DFT results

## Sr2RhN2 in I4/mmm
r2SCAN results
logarithmic derivative of the magnetic moment with respect to volume: -0.05

## MgCd3Te4 in P3m1
evGW0@r2SCAN results
calculated band gap: 2.1 eV

## Nb2MnFe3 in P63/mmc
r2SCAN+DMFT at 600 K with a fixed double counting results
relative change in ρ at one-tenth of the assumed scattering rate: 39 %
electronic thermal conductivity κ_e in the paramagnetic state at 600 K from DMFT: 18.9 W/m·K

## Fe3Ge2 in R-3m
r2SCAN results
average energy of a set of vacancies: 1.61 eV